According to r2SCAN+U, F7 Mn2 Mo1 (space group Cc) has a bulk elastic modulus of 51 GPa.

According to r²SCAN, Mn1 O4 Sc2 (space group Fd3̄m) has a bulk elastic modulus of 158 GPa.

According to r²SCAN, B1 Ir1 Mg1 Pt1 (space group Amm2) has a bulk elastic modulus of 196 GPa.

According to r²SCAN, Y2CuO4 (space group I4/mmm) has a bulk elastic modulus of 161 GPa.